Calculated properties

Rh2ZnAl (P4/mmm)
functional: DFT (PBEsol)
elastic constant C13: 151.9 GPa
elastic constant C33: 311.2 GPa
elastic constant C44: 119.6 GPa
Drude plasma energy (mean over directions): 5.879 eV
Drude plasma energy (in the basal plane): 6.025 eV
Drude plasma energy (along c): 5.577 eV

BiGa2AlN4 (Aem2)
functional: DFT (r2SCAN)
calculated band gap: 0.63 eV

RbKNa2Se2 (P4mm)
functional: SevenNet-0 (machine-learned potential)
volume: 31.2 Å³/atom

LaPdF6 (Fm-3m)
functional: DFT (r2SCAN)
net magnetic moment: 0.00 μB/atom

α-MoSi2 (I4/mmm)
functional: RPBE
bulk modulus: 199 GPa
lab value: bulk modulus 210 GPa

amorphous HfO2 with an InNb metal gate
functional: DFT (r2SCAN)
remark: a learned potential made the glass
work function of the parted electrode: 4.125 eV
unrelaxed work of separation: 0.768 J/m²

Fe2O3 (Pna21)
functional: r2SCAN+U and HSE06
static dielectric constant: 20.9
lab value: Fe2O3 (haematite, R-3c): static permittivity 25

B12SiC (R3m)
functional: DFT (PBEsol)
bulk modulus: 210 GPa

Sc4PS3 (Cmmm)
functional: DFT (r2SCAN)
colour CIELAB (L*): 52
colour CIELAB (a*): 34
colour CIELAB (b*): 8
colour CIELAB (C*): 35

non-crystalline Ge25Te46Se29
functional: r2SCAN with HSE06's shift
remark: a learned potential made the glass; this method failed a lab check: Tauc gap, between like materials
calculated Tauc gap: 0.718 eV

Pd5O8 (F-43m)
functional: hybrid DFT (HSE06)
hole mass (harmonic mean over directions): 2.827 m_e

Mg2Pt2Al (C2/c)
functional: DFT (r2SCAN)
absorption of a small sphere in water (400 to 700 nm): 21 μm²/μm³
absorption of a small sphere in water (700 to 1350 nm): 5.5 μm²/μm³

Ag5CoAl4 (P4/mmm), at the lattice parameters of Ir5CoAl4
functional: DFT (PBEsol)
density of states within about 0.2 eV of the Fermi level: 0.417 states/eV per atom
spin polarisation near the Fermi level: -45.24 %
largest spin moment on one atom: 1.188 μB

Hf2Ta2SSe7 (P3m1), neutral Hf vacancy defect (site 1 of 2), pure-element reservoirs, 36-atom supercell
functional: rVV10
formation energy: 6.01 eV

LaCoCuAl5 (Imm2)
functional: DFT (r2SCAN)
resistivity times mean free path along worst axis: 19.8 ×10⁻¹⁶ Ω m²

skutterudite CoAs3 (Im-3), O incorporated on the As sublattice
functional: r2SCAN with HSE06 band edges
remark: further charges may be stable
transition level above valence band (0/-1): 0.45 eV
transition level below conduction band (0/-1): 0.15 eV

MgPdTi6S12 (C2/m)
functional: DFT (r2SCAN)
resistivity times mean free path along worst axis: 52.6 ×10⁻¹⁶ Ω m²

C16H15BrN2O (P-1)
functional: r2SCAN+rVV10
hole mass (at 21° from [1−11]): 2.6 m_e
hole mass (at 3° from b): 12 m_e

Sr7Al4Ge9 (Fmm2)
functional: DFT (r2SCAN)
resistivity times mean free path along worst axis: 125 ×10⁻¹⁶ Ω m²

K2TeBr4I2 (I4/m)
functional: hybrid DFT (HSE06)
calculated band gap: 2.35 eV

Na2Mg2NiH6 (Pnma), H vacancy defect, 8d site (0.22, 0.48, 0.87)
functional: r2SCAN with HSE06 band edges
transition level above valence band (+1/0): 0.98 eV
transition level below conduction band (+1/0): 1.62 eV
transition level above valence band (0/-1): 1.63 eV
transition level below conduction band (0/-1): 0.97 eV

Ba2HfS2Se2 (I4/mmm), (100) surface, 12.3 Å film
functional: DFT (r2SCAN)
surface electron affinity: 3.52 eV

junction between In0.1875Ga0.8125As0.75P0.25 and GeSn (Sn content 9.375%) grown on Ge0.90625Sn0.09375(110)
functional: HSE06 + spin-orbit coupling
hole barrier from the first layer into the second: -0.725 eV
calculated first layer's gap: 1.143 eV
calculated second layer's gap: 0.363 eV

TiTa3O8 (Immm)
functional: DFT (r2SCAN)
largest atomic moment: 0.70 μB
magnetisation: 0.05 T
size of the spin polarisation at Fermi level: 29 %